r²SCAN shifted to the HSE06 gap run on In4BiLiS8 [R3m] finished: ordinary refractive index at 589 nm = 2.85, index of refraction along c at a wavelength of 589 nm = 2.96
r²SCAN shifted to the HSE06 gap run on CaSbO2I [P21/m] finished: 589 nm refractive index along an indicatrix axis inclined at 41° to a = 2.12, index of refraction along b at a wavelength of 589 nm = 2.19, refractive index at 589 nm at 27° to the c axis = 2.23
r²SCAN+U shifted to the HSE06 gap run on BaCr4Sb2O12 [I4/m] finished: ordinary refractive index at 589 nm = 1.99, index of refraction along c at a wavelength of 589 nm = 2.08
r²SCAN shifted to the HSE06 gap run on Ir2TaYSb2 [Pmn21] finished: na(589 nm) = 4.80, index of refraction along b at a wavelength of 589 nm = 4.99, index of refraction along c at a wavelength of 589 nm = 4.88
r²SCAN+U shifted to the HSE06 gap run on MoTl2F5 [C2/c] finished: refractive index approximately perpendicular to (001) at a wavelength of 589 nm = 1.88, 589 nm refractive index along an indicatrix axis inclined at 8° to a = 1.90, index of refraction along b at a wavelength of 589 nm = 1.93
r²SCAN+rVV10 shifted to the HSE06 gap run on Bi2AgSe3Cl [P21/m] finished: 589 nm refractive index along an indicatrix axis inclined at 51° to a = 4.00, index of refraction along b at a wavelength of 589 nm = 4.74, refractive index at 589 nm at 37° to the c axis = 5.30
r²SCAN shifted to the HSE06 gap run on Be3Rb2Se4 [Ibam] finished: na(589 nm) = 2.23, index of refraction along b at a wavelength of 589 nm = 2.23, index of refraction along c at a wavelength of 589 nm = 2.17
r²SCAN+U shifted to the HSE06 gap run on CoS2O8 [P1] finished: refractive index at 589 nm at 18° to the c axis = 1.84, 589 nm refractive index along an indicatrix axis inclined at 40° to a = 1.96, refractive index at 589 nm in a direction 41° from the b axis = 2.27
r²SCAN+rVV10 shifted to the HSE06 gap run on CuVO7Se2 [P21/c] finished: refractive index along a* (λ = 589 nm) = 1.93, index of refraction along c at a wavelength of 589 nm = 2.05, index of refraction along b at a wavelength of 589 nm = 2.31
r²SCAN+rVV10 shifted to the HSE06 gap run on Sr2BaI6 [C2/m] finished: 589 nm refractive index along an indicatrix axis inclined at 42° to a = 1.90, index of refraction along b at a wavelength of 589 nm = 1.93, refractive index at 589 nm at 46° to the c axis = 1.93
r²SCAN shifted to the HSE06 gap run on ordered Rb0.5K1.5CdH4 [P-3m1] finished: ordinary refractive index at 589 nm = 1.72, index of refraction along c at a wavelength of 589 nm = 1.75
r²SCAN+rVV10 shifted to the HSE06 gap run on AcLa2Tl3Te6 [C2/m] finished: index of refraction at 589 nm for light polarized perpendicular to the ab-plane = 3.15, na(589 nm) = 3.17, index of refraction along b at a wavelength of 589 nm = 3.17
r²SCAN shifted to the HSE06 gap run on Cu3Cr(PO4)4 [Pm] finished: 589 nm refractive index along an indicatrix axis inclined at 7° to a = 2.00, index of refraction along b at a wavelength of 589 nm = 2.83, refractive index approximately perpendicular to (001) at a wavelength of 589 nm = 3.13
r²SCAN shifted to the HSE06 gap run on Cu3HoPb2Sr2O8 [P4/mmm] finished: ordinary refractive index at 589 nm = 2.81, index of refraction along c at a wavelength of 589 nm = 2.50
r²SCAN+U shifted to the HSE06 gap run on U2SrK2O7 [I4/mmm] finished: ordinary refractive index at 589 nm = 1.90, index of refraction along c at a wavelength of 589 nm = 1.97
r²SCAN shifted to the HSE06 gap run on PdBiTeO6 [P-31c] finished: ordinary refractive index at 589 nm = 2.47, index of refraction along c at a wavelength of 589 nm = 2.51